DFT-r2SCAN run on Mn3Fe5 (space group Pmm2) finished: NN Fe–Fe separation = 2.44 Å, NN Mn–Mn separation = 2.53 Å
DFT-r2SCAN run on BaPt2Zn3 (space group P6/mmm, hexagonal) finished: NN Pt–Zn separation = 2.60 Å, NN Ba–Pt separation = 3.38 Å
r2SCAN+rVV10 run on LaAc2ThBi4 (space group P2/m, monoclinic) finished: NN Th–Bi separation = 3.26 Å, NN La–Bi separation = 3.30 Å, NN Ac–Bi separation = 3.39 Å
r2SCAN+rVV10 run on LiCeSb2 (space group P4/nmm, tetragonal) finished: NN Li–Sb separation = 2.80 Å, NN Sb–Sb separation = 3.07 Å, NN Ce–Sb separation = 3.26 Å
r2SCAN+U run on elpasolite K2NaFeF6 finished: NN Fe–F separation = 1.94 Å, NN Na–F separation = 2.21 Å, NN K–F separation = 2.94 Å
r2SCAN+rVV10 run on Ac5U2S12 (space group C2/m, monoclinic) finished: NN U–S separation = 2.60 Å, NN Ac–S separation = 2.93 Å
DFT-r2SCAN run on LaEuGa3O7 (space group Cmm2) finished: NN Ga–O separation = 1.80 Å, NN La–O separation = 2.43 Å, NN Eu–O separation = 2.51 Å
r2SCAN+rVV10 run on Sb2Te2S (space group Pnma) finished: NN Sb–S separation = 2.46 Å, NN Sb–Te separation = 2.86 Å